formula & space group & method & cell volume V (8 atoms) [Å³] \\
\hline
TiVW6 & P4/mmm & r2SCAN & 123.8 \\